DFT results

r²SCAN gives RbMnPaN3 [P21/m] a me*[010] of 1.3 mₑ and an electron effective mass along c of 3.2 mₑ.
r²SCAN predicts that ZnSnSi2O6 [C2/c] has a modulus of rigidity (G) of 44.1 GPa, a Young's modulus (Y) of 112 GPa, a Poisson's ratio of 0.27, a mass per unit volume of 4.20 g/cm^3, a bulk modulus of 66.9 GPa and an AU of 1.9.
r²SCAN gives Y3PdIn3Si2 [P-62m] a Vzz(Y) of -1.17 ×10²¹ V/m², a ηQ(Y) of 0.25, a Vzz(Pd) of -0.05 ×10²¹ V/m², a ηQ(Pd) of 0.00, an abs(CQ) for Pd of 0.821 MHz and a highest-frequency Pd NQR line of 0.246 MHz.
r2SCAN+rVV10 predicts that stannite Cu2ZnSiTe4 [I-42m] has a mean Cu on-site force constant of 79 N/m, a mean Zn on-site force constant of 80 N/m, a mean Si on-site force constant of 169 N/m and a mean Te on-site force constant of 137 N/m.